PBEsol+DMFT predicts that NbMo2O6 (space group P4_2/mnm) has a γel of 11.241 mJ/(mol K²).